Computed values

orthorhombic lanthanum titanium carbide LaTiC (No. 59) by optB88-vdW → density of states within about 0.2 eV of the Fermi level 1.074 states/eV per atom
hexagonal Ta-Au compound TaAu5(10-10) (No. 189), film thickness 4.3 Å by r²SCAN+SOC → density of states within about 0.2 eV of the Fermi level 1.061 states/eV per atom
trigonal titanium manganese telluride TiMnTe4 (No. 164), at a pressure of 0.5 GPa by rVV10 → density of states within about 0.2 eV of the Fermi level 0.620 states/eV per atom, spin polarisation near the Fermi level -16.18 %, largest spin moment on one atom 2.979 μB
trigonal Nb2CuCS2 (No. 156), at a pressure of 5 GPa by MN15-L → density of states within about 0.2 eV of the Fermi level 0.244 states/eV per atom
Y4AsP2Se (P2/m), +0.75% biaxial strain in the (001) plane by BEEF-vdW → density of states within about 0.2 eV of the Fermi level 0.230 states/eV per atom, energy relative to the unstrained cell 1.209 meV/atom, mean in-plane stress, positive in tension 1.113 GPa
rhombohedral Ti-Ru-Ni-Al compound TiRu4NiAl2 (No. 166) by DFT-PBEsol → density of states within about 0.2 eV of the Fermi level 0.655 states/eV per atom
trigonal Co-Cu-Al compound Co3CuAl2 (No. 156), at a pressure of 1.5 GPa by DFT-r2SCAN → density of states within about 0.2 eV of the Fermi level 0.470 states/eV per atom, spin polarisation near the Fermi level -27.26 %, largest spin moment on one atom 1.724 μB
monoclinic magnesium hafnium sulfide MgHf2S4(001) (No. 12), film thickness 11.0 Å by DFT-PBEsol (remark: doubtful) → density of states within about 0.2 eV of the Fermi level 0.396 states/eV per atom